PBEsol+DMFT run on WMoGe2Si2 (space group P4/mmm), (110) surface, 4.6 Å film finished: γ = 14.250 mJ/(mol K²)
PBEsol+DMFT at 600 K with a fixed double counting run on tetragonal V₄NiGa₃ (space group P4̄m2), double counting: fixed, bands: pbesol, kelvin: 600 finished: relative DMFT spectral weight of the magnetic ions at the poorer gap edge (taken as 0 for no gap or a gap set by a wide band) = 0.00 %, electronic heat capacity coefficient by DMFT = 36.0 mJ/(mol K²)